{"formula": "NbSn₂", "sg": "Fddd, No. 70", "xc": "r2SCAN", "density of states at the Fermi energy [per eV per atom]": 0.54}
{"formula": "Zn₃In₂Se₆", "sg": "R3, No. 146", "case": "indium monovacancy, 3a site at x = 0, y = 0, z = 0.5, growth conditions giving the lowest defect formation energy", "xc": "r2SCAN+rVV10 with HSE06 band edges", "remark": "further charges may be stable", "formation energy E_f of the defect with charge +3 for a Fermi level at the top of the valence band [eV]": 1.77, "formation energy E_f of the defect with charge +2 for a Fermi level at the top of the valence band [eV]": 1.61, "formation energy E_f of the defect with charge +1 for a Fermi level at the top of the valence band [eV]": 1.97, "formation energy E_f of the defect with charge 0 for a Fermi level at the top of the valence band [eV]": 2.48, "formation energy E_f of the defect with charge -1 for a Fermi level at the top of the valence band [eV]": 2.99, "formation energy E_f of the defect with charge -2 for a Fermi level at the top of the valence band [eV]": 4.03}